Simulation summary

At the r2SCAN0 level, intermetallic LuAu₂ in I4/mmm shows a volume of the unit cell of 118.6 Å³, a number of atoms in the cell of 6 and a volume per atom of 19.76 Å³. At the HSE06 level, the molybdenum chromium arsenide MoCrAs₄ in Cm shows a volume of the unit cell of 187.7 Å³ and a number of formula units Z of 2.